rhombohedral scandium indium nitride (ScInN2) [R3m], -0.8% biaxial strain in the (0001) plane by MACE-MPA-0+D3(BJ) (machine-learned potential) => energy relative to the unstrained cell 1.477 meV/atom, mean in-plane stress, positive in tension -1.986 GPa